First-principles data

Within GGA-PBEsol, B2 ZrRu ((001) in-plane biaxial strain of +1.5%) (remark: without LO-TO splitting) is found to have a highest phonon wavenumber at q = 0 (without LO–TO splitting) of 182 cm-1.

Hf2Cd (space group I4/mmm, no. 139) was studied in r²SCAN+rVV10, where its net magnetization equals 0.00 μ_B/atom.

Within PBE, from the optical spectrum, Sr3Pt (space group I4/mcm, no. 140) (wavelength: 633, thickness: 10) is found to have a Drude plasma frequency of 2.76 eV.

Within r²SCAN+rVV10, Fe2BrF5 (space group Imm2, no. 44) is found to have a volumetric mass density of 4.09 g/cc, an energy above the convex hull of competing phases of 81 meV atom⁻¹ and an energy of cohesion of 4.20 eV atom⁻¹.

CaPdIn4 (space group Cmcm) was studied in r²SCAN, where its net magnetization equals 0.00 μ_B/atom.

RuB2-type osmium diboride (+2.4% biaxial strain in (010), no Poisson relaxation) was studied in GGA-PBEsol, where its density of states N(E) averaged over approximately EF ± 0.2 eV equals 0.217 states/eV per atom, its orientationally averaged unscreened plasma frequency equals 4.428 eV, its ⟨ρλ⟩ (orientational average) equals 15.35 10⁻¹⁶ Ω m², its total energy per atom referenced to zero strain equals 24.85 meV atom⁻¹ and its mean in-plane stress (negative in compression) equals 17.23 GPa.

KBi3O4F2 (space group Cm) was studied in HSE06, where its calculated bandgap energy equals 3.53 eV.

A (111) slab of B2 cobalt aluminide (space group Pm-3m, no. 221) (NSP calculation) was studied in GGA-PBE, where its specific surface energy equals 2.58 J m⁻².

Within r²SCAN, Mg2AsN3 (space group Cc, no. 9) is found to have a net magnetization of 0.00 μ_B/atom.

Within HSE06, Cu2GaAlO4 (space group C2/m, no. 12) is found to have a calculated direct gap Eg^dir of 3.14 eV, a volumetric mass density of 5.70 g/cc and an energy above the convex hull of competing phases of 8 meV atom⁻¹.

Al2NP (space group R3m, no. 160) was studied in GGA-PBE, where its calculated bandgap energy equals 0.00 eV.

Within r²SCAN+rVV10, wurtzite magnesium telluride (remark: without LO-TO splitting) is found to have a highest phonon wavenumber at q = 0 (without LO–TO splitting) of 268 cm-1.

NaLi2AsO4 (space group I-42m) was studied in r²SCAN, where its net magnetization equals 0.00 μ_B/atom.

TaMo2N3 (space group Pmn21, no. 31) was studied in GGA-PBE, where its formation energy from the elements equals -0.63 eV atom⁻¹.

cubic lithium antimonide (+1.6% biaxial strain in (001), no Poisson relaxation) was studied in PBEsol+D3(BJ), where its electron effective mass equals 0.36 mₑ.

Na4Cu3Cr6Se12 (space group P1, no. 1) was studied in r²SCAN+rVV10, where its volumetric mass density equals 5.27 g/cc, its energy above the convex hull of competing phases equals 113 meV atom⁻¹, its energy of cohesion equals 3.66 eV atom⁻¹ and its DOS at the Fermi level equals 0.11 per eV per atom.